DFT results

| crystal | space group | system | theory | remark | CBM effective mass [mₑ] |
|---|---|---|---|---|---|
| tetragonal Ca4SbS2Cl | I4/mmm | - | r²SCAN | doubtful | 0.43 |
| A-type praseodymium(III) oxide | - | - | r²SCAN | - | 0.82 |
| monoclinic potassium copper palladium selenide (KCuPdSe5) | P21/m | - | r²SCAN | - | 1.70 |
| orthorhombic palladium sulfide (Pd2S3) | Cmcm | - | r²SCAN+rVV10 | - | 0.89 |
| monoclinic Cu2CdSiTe3S | Cm | - | r²SCAN | doubtful | 0.24 |
| cubic Zn2Ge3O8 | P4332 | - | r²SCAN | - | 0.30 |
| tetragonal rubidium aluminate | I-42d | - | N12 | - | 0.40 |
| rhombohedral zinc hafnium tin oxide (Zn2HfSnO6) | R3 | (1+1) SL | PBEsol | - | 0.29 |
| Ba2ScGaO5 | Imma | - | r²SCAN | - | 0.59 |
| cubic rubidium magnesium vanadium oxide (RbMgVO4) | F-43m | - | r²SCAN | - | 3.30 |
| SrPt4As6 | C2/c | - | r²SCAN | - | 0.29 |
| monoclinic potassium terbium zirconium selenide (K2Tb2ZrSe6) | C2/m | - | r²SCAN+rVV10 | - | 0.70 |
| monoclinic lithium lead platinum oxide (Li4PbPtO6) | C2 | - | r²SCAN | - | 0.81 |
| monoclinic SbAlCl6 | C2/m | - | r²SCAN+D3(BJ) | doubtful | 5.33 |
| triclinic C16H14IN3S2 | P1 | - | HSE06+D3(BJ) | - | 3.31 |
| trigonal LiCdSbF6 | P312 | - | r²SCAN | - | 0.78 |